Simulation summary

| Compound | Space group | System | Method | Remark | Result |
|---|---|---|---|---|---|
| Co₄RuSi₅ | P4/m, #83 | - | HISS | - | atomic volume 10.4 A^3/atom |
| O-terminated PdCoO₂ (0001)/Pt₃Sn (111) interface | - | - | r2SCAN+rVV10 | - | work of separation 2.74 J/m²; min(W_sep, 2γ_metal) 2.74 J/m²; film–substrate separation 2.10 Å |
| m-hafnium oxide | - | Ti_{Hf}-Va_{Hf} complex | r²SCAN | the host may rearrange around Ti_Hf–v_Hf(-2); Ti_Hf–v_Hf(-4) may not be converged; Ti_Hf–v_Hf can rearrange into a lower defect | trap level Et − Ev (2-/4-) 1.21 eV |
| CaIn3Bi2 | C2/c | (001) surface, 13.4 Å film | HSE06 | doubtful | DOS within ~0.2 eV of EF 0.361 states/eV per atom |
| P₃Pd₃Sr₂ | Immm, #71 | - | r²SCAN | metallic, and in good metals electrons carry most of the heat | electronic contribution to the thermal conductivity at room temperature (Wiedemann–Franz law) 15 W m-1 K-1; B/G 2.05; speed of sound (longitudinal) 5.08 km/s; transverse acoustic velocity 2.76 km/s; Debye velocity 3.08 km/s; θD 343 K; minimum lattice thermal conductivity 0.82 W m-1 K-1 |
| Sr2V2O4(SeO3)3 | P21/c | - | r²SCAN | - | NN V–O separation 1.60 Å; NN Se–O separation 1.67 Å; NN Sr–O separation 2.50 Å |
| C₃SnTi₄ | P6₃/mmc, #194 | - | r²SCAN | - | principal component of the electric field gradient at the tin site -28.5 ×10²¹ V/m²; Sn quadrupolar asymmetry parameter ηQ 0.00 |
| Sc₂Sn | Pnma, #62 | 119Sn Mössbauer parameters | r²SCAN | - | isomer shift (IS) at the Sn site relative to CaSnO₃ or SnO₂ 1.73 mm/s; nuclear quadrupole splitting of Sn -0.94 mm/s; principal component of the electric field gradient at the tin site 10.8 ×10²¹ V/m²; Sn quadrupolar asymmetry parameter ηQ 0.55 |
| Tl3B3S10 | P-1 | (112) surface, ending in 2 S over 2 S and S | r²SCAN | - | isotropic part of the surface stress tensor (positive for tension) 0.1 N/m |
| BaLaPt2Zn2 | P-3m1 | (10-10) surface, ending in PtZn over BaLa | r²SCAN | - | work function φ 3.59 eV |
| PtPdAl3 | P-3m1 | random alloy | r²SCAN | - | mixing enthalpy -1.6 meV/atom; regular solution parameter Ω -0.016 eV per shared site; theoretical density 7.98 g/cc; excess volume relative to Vegard's law 0.0 % |
| BrCsI₂ | R-3m, #166 | - | r²SCAN | - | εs 9.2 |
| Ag₂AuSe₄Si | I-42m, #121 | - | rVV10 | - | DOS within ~0.4 eV of EF 0.472 states/eV per atom |
| Fe3O2(PO4)2 | P21/c | - | r2SCAN+U | - | atomic volume 11.5 A^3/atom |
| Se₄UY | C2/m, #12 | - | r2SCAN+rVV10 | - | effective hole mass for density of states calculations 2.0 m₀; effective valence band density of states (300 K) 7e+19 cm⁻³; valence-band separation Ev1 − Ev2 within the VBM spin channel 0.06 eV |
| Y4ZnGa3 | P4/mmm | - | r²SCAN | - | absorption cross section per unit volume of a small sphere in water from 400 to 700 nm 12 μm²/μm³; absorption cross section per unit volume of a small sphere in water from 700 to 1350 nm 3.0 μm²/μm³ |